Compound & Symmetry & Method & Result \\
\hline
Pb3Sn2S2Te3 & Cm & PBEsol & volume of the unit cell (20 atoms) 584.4 Å³; volume per atom 29.22 Å³ \\
tetragonal Al1 Cu2 Rh1 & No. 123 & BLYP & volume of the unit cell 54.06 Å³; number of atoms in the cell 4 \\
trigonal Cd1 Pb1 S1 Se1 & No. 156 & MACE-MPA-0 (machine-learned potential) & unit cell volume (Z = 2) 261.4 Å³ \\
monoclinic Al2 Ge1 Si1 Te6 & No. 8 & rVV10 & cell volume 609.8 Å³; number of atoms in the cell 20 \\
triclinic Ag1 F6 Ti1 & No. 2 & r2SCAN & unit cell volume 110.8 Å³; number of atoms in the cell 8 \\
Ta3Pt & Pm-3n & WC & unit cell volume (Z = 2) 135.8 Å³; volume per atom 16.97 Å³ \\
hexagonal Ag1 Bi1 In1 Ni3 & No. 187 & PBEsol & unit cell volume 95.31 Å³; number of atoms in the cell 6 \\
rhombohedral C2 Nb1 Zr1 & No. 166 & PBEsol & unit cell volume (hexagonal axes) 141.5 Å³; number of formula units Z 3 \\
monoclinic Mo4 S1 Se7 & No. 6 & rVV10 & unit cell volume (12 atoms) 251.9 Å³ \\
monoclinic Ge1 In5 & No. 10 & r²SCAN+D3(BJ) & unit cell volume (6 atoms) 147.8 Å³ \\
Sr6CaBi2F10 & I4/mmm & r2SCAN & cell volume 748.2 Å³; number of formula units Z 2 \\
LiIr3O8 & Cmmm & r2SCAN & unit cell volume (24 atoms) 250.1 Å³ \\
orthorhombic Cr1 Li1 Ni2 O4 & No. 69 & r²SCAN+U & unit-cell volume 570.2 Å³; number of atoms in the cell 64 \\
monoclinic La1 Na2 Se4 Y1 & No. 10 & PBEsol & volume of the unit cell 210.7 Å³; number of atoms in the cell 8 \\
GeBiF5 & C2/c & r2SCAN & volume of the unit cell (Z = 4) 525.5 Å³ \\
rhombohedral B2 Ga2 In1 P5 & No. 160 & SCAN+rVV10 & unit cell volume (hexagonal axes) 525.6 Å³; number of formula units Z 3 \\
tetragonal Ir1 Mo1 V2 & No. 123 & r2SCAN & volume of the unit cell (Z = 1) 55.92 Å³ \\
tetragonal Ba3 Zn1 & No. 123 & r²SCAN+SOC & cell volume (Z = 1) 197.0 Å³ \\
orthorhombic Ba1 Li1 Mg1 Sb1 Te1 & No. 62 & HSE06+D3 & conventional cell volume 565.4 Å³; number of formula units Z 4 \\
Al2PSb & R3m & PBEsol & unit cell volume (hexagonal axes) 295.5 Å³; number of formula units Z 3 \\
hexagonal H1 P1 Pd1 Pu1 & No. 187 & r2SCAN & cell volume 60.16 Å³; number of atoms in the cell 4 \\
Cs2Sn2O3 & Pmmn & LDA & unit cell volume (14 atoms) 335.9 Å³; volume per atom 23.99 Å³ \\
orthorhombic Co6 Ni1 Pd1 & No. 25 & r²SCAN-L & volume of the conventional unit cell 90.67 Å³; number of atoms in the cell 8; volume per atom 11.33 Å³ \\
cubic Cs1 Ga6 & No. 221 & PBEsol & unit-cell volume (Z = 1) 215.5 Å³ \\
orthorhombic Au1 Ba2 O3 & No. 63 & r²SCAN+rVV10 & cell volume 873.6 Å³; number of formula units Z 8 \\
trigonal Co8 Cu6 Ni1 & No. 164 & r2SCAN & cell volume V 165.3 Å³; number of formula units Z 1; volume per atom 11.02 Å³ \\
monoclinic Cl1 N3 Pb1 & No. 11 & HSE06 & cell volume V 175.0 Å³; number of formula units Z 2 \\
orthorhombic Nb10 O1 Se3 & No. 38 & r²SCAN+D3(BJ) & unit cell volume 501.6 Å³; number of formula units Z 2 \\
Cs2CdGe3Se8 & P212121 & r²SCAN+rVV10 & volume of the unit cell 1735 Å³; number of atoms in the cell 56; volume per atom 30.98 Å³ \\
BaPtC3 & P-3m1 & r2SCAN & unit cell volume (10 atoms) 173.3 Å³ \\
tetragonal Al1 As2 Ga2 P1 & No. 119 & optB88-vdW & conventional cell volume 274.4 Å³; number of atoms in the cell 12 \\
rhombohedral C1 N1 Nb1 V1 & No. 160 & LDA & unit cell volume (hexagonal axes) 116.2 Å³; number of atoms in the cell 12 \\